Calculated properties

## Tl3Ga3SSe5 in Cm, #8
r2SCAN+D3(BJ) results
atomic volume: 27.3 Å³ per atom

## BaGd2S4 in Pnma, #62
r2SCAN+rVV10 results
remark: without LO-TO splitting
top zone-centre optical mode: 325 cm⁻¹

## Na2SrAg2As2 in R-3m, #166
DFT (r2SCAN) results
volume-normalised absorption cross-section of a small spherical particle in water over 400–700 nm: 9.1 μm²/μm³
volume-normalised absorption cross-section of a small spherical particle in water over 700–1350 nm: 2.1 μm²/μm³

## bcc Al
DFT (r2SCAN) results
Al 3p contribution to N(EF) in states per eV per Al atom: 0.24

## Y3N2S in P-3m1
DFT (r2SCAN) results
real part of the dielectric function at 633 nm: -0.38
absorptive part ε2 of the complex permittivity for 633 nm light: 2.1

## Pd3Au4Zn in C2/m, #12
DFT (r2SCAN) results
average interband contribution to Im(ε) in the 800–2500 nm range: 44

## K2CaBr4 in I4/mmm, #139, in the unit cell of Rb2CaBr4
hybrid DFT (HSE06) results
computed energy gap: 5.03 eV

## FrTaB2O6 in Pmn21, #31
DFT (r2SCAN) results
elastic shear modulus: 34.2 GPa
Young's modulus of elasticity: 92.6 GPa
Poisson's coefficient ν: 0.35
density ρ: 5.86 g/cm³
inverse volume compressibility: 95.4 GPa
elastic anisotropy (universal index): 6.7

## Mg4GaSn5 in P4/mmm, #123, (110) surface, 9.4 Å thick film
r2SCAN+D3(BJ)-ATM results
E_vac − EF: 4.00 eV

## LaRu2Zn2B in P4/mmm, #123
DFT (r2SCAN) results
interband part of Im ε(ω) at a photon energy of 0.5 eV: 60
interband part of Im ε(ω) at a photon energy of 0.75 eV: 43
interband part of Im ε(ω) at a photon energy of 1 eV: 30
interband part of Im ε(ω) at a photon energy of 1.25 eV: 16
interband part of Im ε(ω) at a photon energy of 1.5 eV: 13
interband part of Im ε(ω) at a photon energy of 2 eV: 17

## Ac2PaPuN6 in P21/c, #14
DFT (r2SCAN) results
convex hull distance ΔE_hull: 0.0 meV atom⁻¹
cohesive energy Ec: 6.00 eV/atom
density ρ: 10.63 g/cm³
energy of formation including the spin-orbit interaction: -1.525 eV/atom

## Ba2AuAl3 in Fmmm, #69
DFT (r2SCAN) results
number of electrons in occupied 5p states per Ba atom: 6.0
band center ε_5p − EF of occupied Ba states: -13.76 eV
number of electrons in occupied 5d states per Au atom: 9.7
band center ε_5d − EF of occupied Au states: -4.78 eV
number of electrons in occupied 3p states per Al atom: 2.6
band center ε_3p − EF of occupied Al states: -1.84 eV